DFT results

Q: What does r2SCAN shifted to the HSE06 gap give for trigonal Cd1 O6 Pu1 Rh1 [P-31c, No. 163]?
A: The theoretical absorption onset relative to the band gap is 0.10 eV, the photon energy at which the direct absorption coefficient reaches 10 μm⁻¹ is 1.82 eV, the direct absorption coefficient at 589 nm is 16 per μm and the ideal PCE at 0.5 μm absorber thickness (direct transitions only) is 25.5 %.

Task: estimate the r2SCAN+U+rVV10 shifted to the HSE06 gap result for tetragonal Cl6 Mn1 Na1 Tl2 [I4/m, No. 87].
Answer: theoretical absorption onset relative to the band gap 0.10 eV, photon energy at which the direct absorption coefficient reaches 10 μm⁻¹ 2.84 eV, direct absorption coefficient at 589 nm 2.5 per μm and ideal PCE at 0.5 μm absorber thickness (direct transitions only) 25.1 %

Q: What does r2SCAN+rVV10 shifted to the HSE06 gap give for monoclinic Cm2Br5 [P2_1/m, No. 11]?
A: The theoretical absorption onset relative to the band gap is 0.58 eV, the photon energy at which the direct absorption coefficient reaches 10 μm⁻¹ is 2.30 eV, the direct absorption coefficient at 589 nm is 8.9 per μm and the ideal PCE at 0.5 μm absorber thickness (direct transitions only) is 21.6 %.

Q: What does r2SCAN shifted to the HSE06 gap + spin-orbit coupling give for rhombohedral At1 Cs1 F2 [R-3m, No. 166]?
A: The theoretical absorption onset relative to the band gap is 0.71 eV, the photon energy at which the direct absorption coefficient reaches 10 μm⁻¹ is 5.90 eV, the direct absorption coefficient at 589 nm is 0.00 per μm and the ideal PCE at 0.5 μm absorber thickness (direct transitions only) is 2.9 %.

Task: estimate the r2SCAN+U shifted to the HSE06 gap result for monoclinic O8 V1 W2 Y1 [P2/c, No. 13].
Answer: theoretical absorption onset relative to the band gap 0.10 eV, photon energy at which the direct absorption coefficient reaches 10 μm⁻¹ 2.32 eV, direct absorption coefficient at 589 nm 6.3 per μm and ideal PCE at 0.5 μm absorber thickness (direct transitions only) 27.6 %

Q: What does r2SCAN+rVV10 shifted to the HSE06 gap give for tetragonal Cs1 Mn1 P1 [P4/nmm, No. 129]?
A: The theoretical absorption onset relative to the band gap is 0.05 eV, the photon energy at which the direct absorption coefficient reaches 10 μm⁻¹ is 2.33 eV, the direct absorption coefficient at 589 nm is 4.8 per μm and the ideal PCE at 0.5 μm absorber thickness (direct transitions only) is 29.4 %.

Task: estimate the r2SCAN+rVV10 shifted to the HSE06 gap result for monoclinic Cs1 Se4 Sr1 V1 [P2_1/m, No. 11].
Answer: theoretical absorption onset relative to the band gap 0.23 eV, photon energy at which the direct absorption coefficient reaches 10 μm⁻¹ 2.30 eV, direct absorption coefficient at 589 nm 1.4 per μm and ideal PCE at 0.5 μm absorber thickness (direct transitions only) 18.7 %

Task: estimate the r2SCAN+U shifted to the HSE06 gap result for monoclinic Mo2 O13 P3 [P2_1/c, No. 14].
Answer: theoretical absorption onset relative to the band gap 0.08 eV, photon energy at which the direct absorption coefficient reaches 10 μm⁻¹ 3.36 eV, direct absorption coefficient at 589 nm 0.043 per μm and ideal PCE at 0.5 μm absorber thickness (direct transitions only) 12.6 %

Q: What does r2SCAN+rVV10 shifted to the HSE06 gap give for monoclinic Cs2 Hg2 S1 Te2 [C2/m, No. 12]?
A: The theoretical absorption onset relative to the band gap is 0.38 eV, the photon energy at which the direct absorption coefficient reaches 10 μm⁻¹ is 1.87 eV, the direct absorption coefficient at 589 nm is 12 per μm and the ideal PCE at 0.5 μm absorber thickness (direct transitions only) is 21.4 %.

Q: What does r2SCAN shifted to the HSE06 gap + spin-orbit coupling give for rhombohedral Ag1 La1 Po1 S1 [R-3m, No. 166]?
A: The theoretical absorption onset relative to the band gap is 0.24 eV, the photon energy at which the direct absorption coefficient reaches 10 μm⁻¹ is 1.98 eV, the direct absorption coefficient at 589 nm is 15 per μm and the ideal PCE at 0.5 μm absorber thickness (direct transitions only) is 25.1 %.

Task: estimate the r2SCAN+rVV10 shifted to the HSE06 gap result for monoclinic Ag1 Br8 Na2 Pa1 [P2/m, No. 10].
Answer: theoretical absorption onset relative to the band gap 0.29 eV, photon energy at which the direct absorption coefficient reaches 10 μm⁻¹ 3.27 eV, direct absorption coefficient at 589 nm 0.046 per μm and ideal PCE at 0.5 μm absorber thickness (direct transitions only) 13.7 %

Task: estimate the r2SCAN shifted to the HSE06 gap + spin-orbit coupling result for tetragonal Ga1 Li1 Po2 [I-42d, No. 122].
Answer: theoretical absorption onset relative to the band gap 0.15 eV, photon energy at which the direct absorption coefficient reaches 10 μm⁻¹ 1.62 eV, direct absorption coefficient at 589 nm 27 per μm and ideal PCE at 0.5 μm absorber thickness (direct transitions only) 18.3 %

Q: What does r2SCAN shifted to the HSE06 gap give for rhombohedral In2 Mg1 N2 [R-3m, No. 166]?
A: The theoretical absorption onset relative to the band gap is 0.12 eV, the photon energy at which the direct absorption coefficient reaches 10 μm⁻¹ is 2.40 eV, the direct absorption coefficient at 589 nm is 8.4 per μm and the ideal PCE at 0.5 μm absorber thickness (direct transitions only) is 28.6 %.

Q: What does r2SCAN+rVV10 shifted to the HSE06 gap give for tetragonal Br4 Cs2 Ge1 Hg2 [I4/mmm, No. 139]?
A: The theoretical absorption onset relative to the band gap is 0.37 eV, the photon energy at which the direct absorption coefficient reaches 10 μm⁻¹ is 0.61 eV and the ideal PCE at 0.5 μm absorber thickness (direct transitions only) is 2.3 %.

Task: estimate the r2SCAN shifted to the HSE06 gap result for orthorhombic Ac1 Ag2 B1 S4 [I222, No. 23].
Answer: theoretical absorption onset relative to the band gap 1.22 eV, photon energy at which the direct absorption coefficient reaches 10 μm⁻¹ 3.31 eV, direct absorption coefficient at 589 nm 0.095 per μm and ideal PCE at 0.5 μm absorber thickness (direct transitions only) 6.5 %

Task: estimate the r2SCAN+U shifted to the HSE06 gap result for monoclinic Co1 Nb1 O7 Sr3 [Cm, No. 8].
Answer: theoretical absorption onset relative to the band gap 1.02 eV, photon energy at which the direct absorption coefficient reaches 10 μm⁻¹ 3.27 eV, direct absorption coefficient at 589 nm 0.012 per μm and ideal PCE at 0.5 μm absorber thickness (direct transitions only) 7.0 %